At the RPA@PBEsol level, Ti6Al2C (Fm-3m) (remark: doubtful: it includes the strain energy of another functional's geometry) shows an enthalpy of formation of -0.43 eV atom⁻¹.
According to PBE, Ba2CoWO6 (Fm-3m) has an enthalpy of formation of -2.30 eV atom⁻¹.
According to r2SCAN, Pd7As2Te (I4/mmm) has an enthalpy of formation of -0.32 eV atom⁻¹.
According to r2SCAN+U, Mn3OF5 (P2/m) has an enthalpy of formation of -2.72 eV atom⁻¹.
According to r2SCAN, ordered Mg2RuAl0.5In0.5 (C2/m) has an enthalpy of formation of -0.16 eV atom⁻¹.
At the r2SCAN+rVV10 level, NiVTe5 (Cmcm) shows an enthalpy of formation of -0.26 eV atom⁻¹.
According to r2SCAN, LiBePS4 (I-4) has an enthalpy of formation of -0.84 eV atom⁻¹.
At the PBEsol level, LaYAgZn (P4mm) shows an enthalpy of formation of -0.30 eV atom⁻¹.
At the r2SCAN level, Sc4CoRh2Au (R-3m) shows an enthalpy of formation of -0.78 eV atom⁻¹.
At the GAM level, PdTeBr2 (P21/m) (remark: doubtful: it includes the strain energy of another functional's geometry) shows an enthalpy of formation of -0.32 eV atom⁻¹.
According to PET-OMat-S (machine-learned potential), CaIr2In7 (I4/mmm) has an enthalpy of formation of -0.25 eV atom⁻¹.
According to r2SCAN, Ba3GdRu2O9 (P63/mmc) has an enthalpy of formation of -2.49 eV atom⁻¹.
At the r2SCAN+rVV10, corrected for spin-orbit coupling level, TlCl (Pm-3m) shows an enthalpy of formation of -1.12 eV atom⁻¹. As measured, it has a formation enthalpy of -49.37 kcal/mol (298 K).
According to HSE06+D3, TlBi3In7SbS18 (Pm) has an enthalpy of formation of -0.57 eV atom⁻¹.
According to PBEsol, VWTaRu (F-43m) has an enthalpy of formation of -0.06 eV atom⁻¹.
At the r2SCAN level, LiCa4B3N6 (Im-3m) shows an enthalpy of formation of -1.35 eV atom⁻¹.